Compound  Space group  System  Theory  Remark  Result  experimental value
CaMgIr  P-62m, hexagonal  -  DFT (r2SCAN)  -  energy above the hull (EAH) 70 meV per atom; atomisation energy per atom 3.99 eV/atom; N(E_F) 0.44 per eV per atom; bare electronic specific heat coefficient γ 3.12 mJ/(mol K²); density ρ 6.90 g/cm^3; SOC-corrected formation energy -0.313 eV/atom  -
alpha-lithia (Li2O)  -  element: O  harmonic phonons in HSE06 (as a correction to r2SCAN's)  -  upper-to-lower edge frequency ratio of the lowest phonon band gap (HSE06, 1 if no gap) 1; zero-point vibrational energy calculated with HSE06 82.3 meV per atom; HSE06 vibrational entropy S_vib at 298 K 36.0 J/(mol K); isochoric phonon heat capacity at 298 K (harmonic, HSE06 hybrid functional) 51.6 J/(mol K); centroid of the O partial phonon DOS (HSE06) 391 cm^-1; HSE06 mean force constant of O 157 N/m  standard entropy 37.7 J/(mol K) (cubic, 298 K), heat capacity 54.26 J/(mol K) (298 K)
Ba3Al2Ge4  C2/m, monoclinic  -  DFT (r2SCAN)  -  energy above the hull (EAH) 49 meV per atom; atomisation energy per atom 3.76 eV/atom; N(E_F) 0.52 per eV per atom; bare electronic specific heat coefficient γ 11.07 mJ/(mol K²); density ρ 4.75 g/cm^3  -
FeRhAs6  C2/m, monoclinic  -  DFT (r2SCAN)  -  energy above the hull (EAH) 9 meV per atom; atomisation energy per atom 3.70 eV/atom; N(E_F) 0.05 per eV per atom; bare electronic specific heat coefficient γ 0.96 mJ/(mol K²); density ρ 6.81 g/cm^3  -
Mg6RhGa12  R-3, rhombohedral  -  DFT (r2SCAN)  -  energy above the hull (EAH) 113 meV per atom; atomisation energy per atom 2.75 eV/atom; N(E_F) 0.31 per eV per atom; bare electronic specific heat coefficient γ 13.9 mJ/(mol K²); density ρ 5.28 g/cm^3  -
MgTiRhZn  P4mm  -  DFT (r2SCAN)  -  energy above the hull (EAH) 26 meV per atom; atomisation energy per atom 3.83 eV/atom; N(E_F) 0.54 per eV per atom; bare electronic specific heat coefficient γ 5.12 mJ/(mol K²); density ρ 6.35 g/cm^3  -
MgCr4S8  F-43m, cubic  -  DFT (r2SCAN)  -  energy above the hull (EAH) 81 meV per atom; atomisation energy per atom 4.02 eV/atom; N(E_F) 0.22 per eV per atom; bare electronic specific heat coefficient γ 6.9 mJ/(mol K²); density ρ 3.32 g/cm^3  -
NaSmSe2  R-3m, rhombohedral  -  r2SCAN+rVV10  -  constant-volume heat capacity at 50 K 38.0 J/(mol K); constant-volume heat capacity at 100 K 74.4 J/(mol K); constant-volume heat capacity at 200 K 92.4 J/(mol K); constant-volume heat capacity at 298 K 96.4 J/(mol K); constant-volume heat capacity at 600 K 98.8 J/(mol K); constant-volume heat capacity at 1000 K 99.6 J/(mol K)  -
LaGeSi  Immm, orthorhombic  -  DFT (r2SCAN)  -  energy above the hull (EAH) 53 meV per atom; atomisation energy per atom 4.84 eV/atom; N(E_F) 0.47 per eV per atom; bare electronic specific heat coefficient γ 3.30 mJ/(mol K²); density ρ 5.74 g/cm^3  -
LaCoGe  I41md, tetragonal  -  PBEsol+DMFT  -  γ 6.183 mJ/(mol K²)  -
K3TeH  Pm-3m, cubic  -  DFT (PBEsol)  -  minimum optical phonon frequency ω_min at the Γ point (imaginary modes negative) 69.36 cm^-1; directionally averaged linear coefficient of thermal expansion (CTE) at 300 K 41.39 10⁻⁶/K; overall Grueneisen parameter (T = 300 K) 1.738; C_p(300 K) 114.95 J/(mol K); third-law entropy at 298.15 K 198.85 J/(mol K)  -
BaMg2ZnGe  I4mm, tetragonal  -  DFT (r2SCAN)  -  energy above the hull (EAH) 42 meV per atom; atomisation energy per atom 2.56 eV/atom; N(E_F) 0.37 per eV per atom; bare electronic specific heat coefficient γ 4.30 mJ/(mol K²); density ρ 4.27 g/cm^3  -
MnRu2Li  Fm-3m, cubic  -  PBEsol+DMFT  not the ground state  γ 23.372 mJ/(mol K²)  -
calcite-type aluminium orthoborate (AlBO3)  -  -  DFT (r2SCAN)  -  constant-volume heat capacity at 50 K 1.5 J/(mol K); constant-volume heat capacity at 100 K 12.0 J/(mol K); constant-volume heat capacity at 200 K 45.0 J/(mol K); constant-volume heat capacity at 298 K 69.0 J/(mol K); constant-volume heat capacity at 600 K 102.0 J/(mol K); constant-volume heat capacity at 1000 K 115.0 J/(mol K)  -
fcc plutonium(II) hydride (PuH2)  -  -  DFT (r2SCAN)  -  energy above the hull (EAH) 0.0 meV per atom; atomisation energy per atom 3.27 eV/atom; N(E_F) 0.016 per eV per atom; bare electronic specific heat coefficient γ 0.12 mJ/(mol K²); density ρ 10.77 g/cm^3; SOC-corrected formation energy -0.622 eV/atom  density 10.4 g/cm³ (fcc), formation enthalpy -31.7 kcal/mol (298 K)
SrZn3Al  I4mm, tetragonal  -  DFT (r2SCAN)  -  energy above the hull (EAH) 44 meV per atom; atomisation energy per atom 2.21 eV/atom; N(E_F) 0.43 per eV per atom; bare electronic specific heat coefficient γ 5.10 mJ/(mol K²); density ρ 5.02 g/cm^3  -
Ba2LaSbO6  R-3, rhombohedral  -  DFT (r2SCAN)  -  constant-volume heat capacity at 50 K 58 J/(mol K); constant-volume heat capacity at 100 K 115 J/(mol K); constant-volume heat capacity at 200 K 178 J/(mol K); constant-volume heat capacity at 298 K 208 J/(mol K); constant-volume heat capacity at 600 K 237 J/(mol K); constant-volume heat capacity at 1000 K 245 J/(mol K)  -
LaMnCoP2  I-4m2, tetragonal  cell parameters taken from SrMnCoP2  PBEsol+DMFT  -  γ 11.245 mJ/(mol K²)  -
TaCr2  Fd-3m  -  PBEsol+DMFT  -  γ 8.862 mJ/(mol K²)  -
Mg3MnO4  I4/mmm, tetragonal  -  harmonic phonons (r2SCAN+U, with PBEsol+U's Born charges)  -  vibrational contribution to the entropy at T = 298 K from r2SCAN with a Hubbard U correction 128.0 J/(mol K); vibrational heat capacity C_v at 298 K from r2SCAN+U harmonic phonons 154.4 J/(mol K); lowest phonon frequency at cell-doubling wave vectors (r2SCAN+U, negative if imaginary) 156 cm^-1; upper limit over lower limit of the lowest-frequency gap in the r2SCAN+U phonon spectrum (set to 1 without a gap) 1.07; r2SCAN+U maximum zone-center phonon frequency without the nonanalytic correction 520 cm^-1; r2SCAN+U most negative phonon frequency (0 if no imaginary modes) 0 cm^-1  -
LaAgAl3  I4mm, tetragonal  -  DFT (r2SCAN)  -  energy above the hull (EAH) 0.0 meV per atom; atomisation energy per atom 3.99 eV/atom; N(E_F) 0.26 per eV per atom; bare electronic specific heat coefficient γ 3.05 mJ/(mol K²); density ρ 5.16 g/cm^3  -
Li2Ta3N5  C2/m  -  DFT (r2SCAN)  -  energy above the hull (EAH) 20 meV per atom; atomisation energy per atom 6.39 eV/atom; N(E_F) 0.15 per eV per atom; bare electronic specific heat coefficient γ 3.5 mJ/(mol K²); density ρ 10.49 g/cm^3; SOC-corrected formation energy -1.292 eV/atom  -
Co2Ni4In2BC  I4/mmm, tetragonal  -  PBEsol+DMFT  -  γ 44.69 mJ/(mol K²)  -
1T-NbS2  P-3m1  at 2 GPa  PBEsol+DMFT  -  γ 4.719 mJ/(mol K²)  NbS2 (phase not stated) at ambient pressure: Sommerfeld coefficient 10.71 mJ/(mol K²)